{"formula": "C26H12Br4GaS14", "sg": "P21/m", "case": "+1.6% biaxial strain in the (001) plane, other dimensions held", "xc": "HSE06+D3(BJ)", "mean density of states in a window of roughly ±0.4 eV centred on EF [states/eV per atom]": 0.046}
{"formula": "YPdTl", "sg": "P31m", "case": "Au substituting for Tl, 1 in 9", "xc": "DFT-PBEsol", "mean density of states in a window of roughly ±0.4 eV centred on EF [states/eV per atom]": 0.619}
{"formula": "hexagonal C6Ca", "sg": "P63/mmc", "case": "neutral missing carbon atom, 42-atom simulation cell", "xc": "DFT-PBEsol", "mean density of states in a window of roughly ±0.4 eV centred on EF [states/eV per atom]": 0.214}
{"formula": "rhombohedral La2MgNbO6", "sg": "R-3", "case": "nitrogen incorporated on the oxygen sublattice, 1 out of 18", "xc": "HSE03+SOC", "mean density of states in a window of roughly ±0.4 eV centred on EF [states/eV per atom]": 0.118}
{"formula": "monoclinic Nb10Ta", "sg": "C2/m", "case": "at p = 10 GPa", "xc": "mTASK", "mean density of states in a window of roughly ±0.4 eV centred on EF [states/eV per atom]": 1.213}
{"formula": "A15 SnTa3", "case": "tungsten incorporated on the tantalum sublattice, 1 out of 24", "xc": "DFT-HSE06", "mean density of states in a window of roughly ±0.4 eV centred on EF [states/eV per atom]": 0.735}
{"formula": "tetragonal GeRh2SiSr", "sg": "I4mm", "case": "neutral missing rhodium atom, 25-atom simulation cell", "xc": "r²SCAN+SOC", "mean density of states in a window of roughly ±0.4 eV centred on EF [states/eV per atom]": 0.334}
{"formula": "TaVGa2", "sg": "Pm", "xc": "r²SCAN+rVV10+SOC", "mean density of states in a window of roughly ±0.4 eV centred on EF [states/eV per atom]": 0.379}
{"formula": "hexagonal CIrV2", "sg": "P63/mmc", "xc": "DFT-HSE06", "mean density of states in a window of roughly ±0.4 eV centred on EF [states/eV per atom]": 0.420}
{"formula": "orthorhombic Pt3Sc2Ti3Y", "sg": "Amm2", "xc": "DFT-r2SCAN", "mean density of states in a window of roughly ±0.4 eV centred on EF [states/eV per atom]": 0.851, "formation energy referenced to the P-62m phases of ScTiPt and YTiPt [meV/atom]": 4.633}
{"formula": "tetragonal GePPd2Sr", "sg": "I4mm", "case": "platinum incorporated on the palladium sublattice, 1 out of 10", "xc": "r²SCAN+SOC", "mean density of states in a window of roughly ±0.4 eV centred on EF [states/eV per atom]": 0.454}
{"formula": "orthorhombic Ag5CuLa4Pt2", "sg": "Fmm2", "xc": "WC", "mean density of states in a window of roughly ±0.4 eV centred on EF [states/eV per atom]": 0.670}